Formula & Symmetry & Functional & E$_{form}$ [eV atom⁻¹] \\
\hline
Ca$_{3}$CuGe$_{3}$ & C2/m & DFT (r2SCAN) & -0.66 \\
CaHfRu$_{6}$B$_{4}$ & Pmmm & DFT (r2SCAN) & -0.41 \\
MgZnGaNbO$_{6}$ & R3 & DFT (PBEsol) & -2.27 \\
SrIn(BF$_{4}$)F$_{2}$ & P1 & r²SCAN+rVV10 & -3.17 \\
Sn$_{2}$GeSSe$_{5}$ & Cm & PET-MAD-S 1.6+D3(BJ) (machine-learned potential) & -0.36 \\
Zr$_{2}$HfN$_{3}$ & Immm & DFT (PBEsol) & -1.92 \\
HgZn$_{4}$S$_{4}$Se & Imm2 & PET-OMat-S (machine-learned potential) & -0.65 \\
Ba$_{3}$Lu$_{2}$S$_{6}$ & I4/mmm & r²SCAN+D3(BJ)-ATM & -2.44 \\